PBEsol+DMFT run on LaRh2NiB in P4/mmm finished: electronic heat capacity coefficient = 1.420 mJ/(mol K²)
r2SCAN+rVV10 run on CsRb2Te2 in Cmcm finished: ΔE_hull = 75 meV atom⁻¹, crystal binding energy relative to isolated atoms = 2.59 eV atom⁻¹, density of states at the Fermi energy = 0.07 per eV per atom, bare Sommerfeld coefficient = 0.85 mJ/(mol K²), mass density = 3.85 g/cm3, formation energy with SOC = -1.092 eV atom⁻¹
r²SCAN run on Ba2In2Ge in C2/m finished: ΔE_hull = 80 meV atom⁻¹, crystal binding energy relative to isolated atoms = 3.15 eV atom⁻¹, density of states at the Fermi energy = 0.42 per eV per atom, bare Sommerfeld coefficient = 4.95 mJ/(mol K²), mass density = 5.42 g/cm3
r2SCAN+rVV10 run on Cu2SiTe4 in I-42m finished: ΔE_hull = 48 meV atom⁻¹, crystal binding energy relative to isolated atoms = 3.35 eV atom⁻¹, density of states at the Fermi energy = 0.59 per eV per atom, bare Sommerfeld coefficient = 9.66 mJ/(mol K²), mass density = 5.85 g/cm3, formation energy with SOC = -0.051 eV atom⁻¹
r²SCAN run on Sr2Mg12Ag5 in R-3m finished: ΔE_hull = 48 meV atom⁻¹, crystal binding energy relative to isolated atoms = 2.15 eV atom⁻¹, density of states at the Fermi energy = 0.41 per eV per atom, bare Sommerfeld coefficient = 18.4 mJ/(mol K²), mass density = 3.82 g/cm3
r²SCAN run on Y4NiAg3 in P4/mmm finished: ΔE_hull = 26 meV atom⁻¹, crystal binding energy relative to isolated atoms = 4.03 eV atom⁻¹, density of states at the Fermi energy = 0.65 per eV per atom, bare Sommerfeld coefficient = 12.24 mJ/(mol K²), mass density = 6.78 g/cm3
r²SCAN run on Ag4Au4In in I4/mmm finished: ΔE_hull = 28 meV atom⁻¹, crystal binding energy relative to isolated atoms = 3.15 eV atom⁻¹, density of states at the Fermi energy = 0.25 per eV per atom, bare Sommerfeld coefficient = 5.40 mJ/(mol K²), mass density = 13.82 g/cm3, formation energy with SOC = -0.090 eV atom⁻¹
PBEsol+DMFT run on Hf3TiCN3 in Pmm2 finished: electronic heat capacity coefficient = 6.408 mJ/(mol K²)
PBEsol+DMFT run on A15 Nb3Si in Pm-3n, +1.2% biaxial strain in the (111) plane finished: electronic heat capacity coefficient = 13.836 mJ/(mol K²) [experimental value: unstrained Nb3Si (A15, Pm-3n): Sommerfeld coefficient = 24 mJ/(mol K²)]
r2SCAN+rVV10 run on Sr2OI2 in Ibam finished: Cv(50 K) = 61.0 J/(mol K), Cv(100 K) = 89.5 J/(mol K), Cv(200 K) = 110.0 J/(mol K), Cv(298 K) = 117.0 J/(mol K), Cv(600 K) = 122.5 J/(mol K), Cv(1000 K) = 124.0 J/(mol K)
r2SCAN+U run on Sr3Fe2O5 in Immm finished: Cv(50 K) = 38 J/(mol K), Cv(100 K) = 110 J/(mol K), Cv(200 K) = 185 J/(mol K), Cv(298 K) = 215 J/(mol K), Cv(600 K) = 240 J/(mol K), Cv(1000 K) = 246 J/(mol K)
PBEsol+DMFT run on CrFeSe2 in P-4m2 (remark: not the ground state) finished: electronic heat capacity coefficient = 114.28 mJ/(mol K²)
r²SCAN run on Ni3Sn4 with Au on 4 of 9 Ni sites and Zn on 1 of 12 Sn sites finished: volume change on formation from the elements = -6.04 %, ΔHf = -0.1899 eV/atom, signed distance to the convex hull of competing phases (negative if stable) = 0.0345 eV/atom
r²SCAN run on TiCoGa in R3m finished: ΔE_hull = 91 meV atom⁻¹, crystal binding energy relative to isolated atoms = 4.51 eV atom⁻¹, density of states at the Fermi energy = 0.36 per eV per atom, bare Sommerfeld coefficient = 2.58 mJ/(mol K²), mass density = 6.94 g/cm3
r2SCAN+U run on Sr3LaNi2O8 in Amm2 finished: ΔE_hull = 0.0 meV atom⁻¹, density of states at the Fermi energy = 0.07 per eV per atom, bare Sommerfeld coefficient = 2.4 mJ/(mol K²), mass density = 5.98 g/cm3
PBEsol+DMFT run on Ti3VC2N2 in R-3m finished: electronic heat capacity coefficient = 11.696 mJ/(mol K²)
r2SCAN+rVV10 run on a-Ge–Sb–Te–Se (29 at.% Ge, 19 at.% Sb, 23 at.% Te and 29 at.% Se) (remark: a learned potential made the glass) finished: vibrational entropy at 300 K = 5.34 k_B per atom, zero point energy EZP = 22.4 meV atom⁻¹
PBEsol run on Be5Ti in P6/mmm finished: lowest zone-center optical phonon frequency (negative if imaginary) = 286.1 1/cm, coefficient of linear expansion at 300 K averaged over the three principal axes = 9.219 ppm/°C, α⊥c(300 K) = 8.888 ppm/°C, αc at 300 K = 9.881 ppm/°C, mode-averaged Grüneisen parameter at T = 300 K = 1.215, constant-pressure heat capacity at 300 K = 100.02 J/(mol K)
r²SCAN run on Mg4Rh2SnSi in P-6m2 finished: ΔE_hull = 59 meV atom⁻¹, crystal binding energy relative to isolated atoms = 3.68 eV atom⁻¹, density of states at the Fermi energy = 0.25 per eV per atom, bare Sommerfeld coefficient = 4.80 mJ/(mol K²), mass density = 5.18 g/cm3, formation energy with SOC = -0.477 eV atom⁻¹
r²SCAN run on V2MnNiIr2Al2 in P-4m2 finished: ΔE_hull = 91 meV atom⁻¹, crystal binding energy relative to isolated atoms = 5.42 eV atom⁻¹, density of states at the Fermi energy = 0.64 per eV per atom, bare Sommerfeld coefficient = 12.00 mJ/(mol K²), mass density = 10.24 g/cm3, formation energy with SOC = -0.589 eV atom⁻¹
r²SCAN run on Ca4Ag3Sn in R-3m finished: ΔE_hull = 35 meV atom⁻¹, crystal binding energy relative to isolated atoms = 2.96 eV atom⁻¹, density of states at the Fermi energy = 0.44 per eV per atom, bare Sommerfeld coefficient = 8.24 mJ/(mol K²), mass density = 4.85 g/cm3, formation energy with SOC = -0.434 eV atom⁻¹
r2SCAN+rVV10 run on amorphous titanium germanium oxide (Ge/(Ti+Ge) = 0.33) (remark: a learned potential made the glass) finished: vibrational entropy at 300 K = 2.13 k_B per atom, zero point energy EZP = 76.7 meV atom⁻¹
r2SCAN+U run on YBiNi2O6 in R3 finished: Cv(50 K) = 27 J/(mol K), Cv(100 K) = 79 J/(mol K), Cv(200 K) = 159 J/(mol K), Cv(298 K) = 199 J/(mol K), Cv(600 K) = 235 J/(mol K), Cv(1000 K) = 244 J/(mol K)
PBEsol+DMFT run on RuPd3Ni2 in P2/m finished: electronic heat capacity coefficient = 37.104 mJ/(mol K²)